Computed values

full matrix elements in PBEsol, on HSE06's bands gives wurtzite beryllium selenide a hole mobility calculated with full matrix elements of 320 cm2/V·s. r²SCAN gives AlCNSi (P3m1, No. 156) a shear modulus of 157 GPa, a Young's modulus of elasticity of 380 GPa, a Poisson ratio (ν) of 0.21, a ρ of 3.24 g/cm^3, a B of 217 GPa and a universal elastic anisotropy index of 0.18. r²SCAN predicts that AgNScY2 (P4/mmm, No. 123) has a shear modulus of 61.3 GPa, a Young's modulus of elasticity of 151 GPa, a Poisson ratio (ν) of 0.23, a ρ of 5.61 g/cm^3, a B of 93.8 GPa and a universal elastic anisotropy index of 0.08. DD-RSH-CAM with spin-orbit coupling gives Ag2In2STe3 (C2, No. 5) a calculated VBM–CBM gap of 1.17 eV. r²SCAN with HSE06 band edges predicts that a vacancy on the oxygen sublattice in CFK3O3 (R-3c, No. 167) (remark: further charges may be stable) has a 0–0 transition energy for electron capture starting from charge state +1 of 3.50 eV, a structural relaxation energy after a defect of charge +1 captures an electron of 1.67 eV, an average phonon energy ⟨ħω⟩ for electron trapping at a defect of charge +1 of 95 meV, a lower-bound Huang-Rhys factor for capture of an electron by the defect with charge +1 of 17.5, a classical electron capture barrier ΔEb (initial charge +1) of 0.50 eV and an emission peak energy for radiative electron capture in charge state +1 of 1.83 eV. r²SCAN predicts that ScHfTaO6 (P42nm) has a shear modulus of 106 GPa, a Young's modulus of elasticity of 273 GPa, a Poisson ratio (ν) of 0.29, a ρ of 7.64 g/cm^3, a B of 216 GPa and a universal elastic anisotropy index of 1.6. HSE predicts that In5LiS4Se4 (P-42m, No. 111) (+2% uniaxial deformation along [110], cell otherwise fixed) has a calculated VBM–CBM gap of 2.05 eV. r²SCAN gives Ti6P2N (C2/m) a ρ × λ (worst axis) of 36.7 ×10⁻¹⁶ Ω m².